r2SCAN gives HfZrNi₂Si₄ [P4mm] an electronic density of states near the Fermi level (within about 0.4 eV) of 0.587 states/eV per atom.

optB88-vdW predicts that Ti₂CoAl₂ [I4mm] has an electronic density of states near the Fermi level (within about 0.4 eV) of 0.830 states/eV per atom.

HSE06 predicts that a neutral native As interstitial in Bi₄As₃ [R-3m] (28-atom simulation cell) has an electronic density of states near the Fermi level (within about 0.4 eV) of 0.450 states/eV per atom.

optPBE-vdW predicts that a neutral S vacancy (site 1 of 4) in Ti₂WMoS₈ [Imm2] (24-atom simulation cell) (remark: doubtful: the average over energy may be far from the value at the Fermi level itself, and can even change the other way) has an electronic density of states near the Fermi level (within about 0.4 eV) of 0.385 states/eV per atom.

r2SCAN predicts that Rh7In3 [P-1] has an electronic density of states near the Fermi level (within about 0.4 eV) of 1.011 states/eV per atom.

LDA gives PuAl₂ [Cmmm] (remark: doubtful: the average over energy may be far from the value at the Fermi level itself, and can even change the other way) an electronic density of states near the Fermi level (within about 0.4 eV) of 1.845 states/eV per atom.

PBEsol predicts that Bi incorporated on the Sn sublattice in Pd₅Sn₂ [C2/c] (site fraction 1/8) has an electronic density of states near the Fermi level (within about 0.4 eV) of 0.413 states/eV per atom.

HSE06 gives a neutral Ca vacancy in CaYPt₂ [P4/mmm] (32-atom simulation cell) an electronic density of states near the Fermi level (within about 0.4 eV) of 0.336 states/eV per atom.